{"formula": "MgAg2MnO4", "sg": "P2/m", "xc": "DFT (r2SCAN)", "remark": "other calculations of this phase find no net moment", "magnetic moment [μB per formula unit]": 3.00}
{"formula": "ThIr3Si2", "sg": "Imma", "xc": "DFT (r2SCAN)", "net magnetic moment [μB/formula unit]": 0.28}
{"formula": "La2Ru", "sg": "P42/mnm", "xc": "DFT (r2SCAN)", "net magnetic moment [μB per formula unit]": 0.00}
{"formula": "Co6ZnGaSn4", "sg": "P6/mmm", "xc": "GAM", "remark": "another spin order may be lower", "net moment per formula unit [μB]": 7.17}
{"formula": "trimanganese tellurate", "sg": "R-3", "xc": "DFT-PBE", "remark": "not the ground state", "total magnetic moment [μB per formula unit]": 14.99}
{"formula": "MnBe2", "sg": "P63/mmc", "xc": "DFT (r2SCAN)", "total spin moment [μB per formula unit]": 0.00}
{"formula": "Bi2FeScO6", "sg": "P4/mmm", "xc": "PBEsol+U", "remark": "another spin order may be lower", "magnetic moment [μB per formula unit]": 2.50}
{"formula": "MgTi2O5", "sg": "Cc", "xc": "DFT (r2SCAN)", "net magnetic moment per f.u. [μB]": 0.00}